Calculated properties

- Eu3VO6 [Cmc21]: r2SCAN calculated whole band gap of the insulating spin 3.44 eV
- Fr3Co2Br8 [R-3m]: r²SCAN+U+rVV10 calculated whole band gap of the insulating spin 3.12 eV
- Mn2AuBr8 [C2/m]: r²SCAN+U+rVV10 calculated whole band gap of the insulating spin 1.31 eV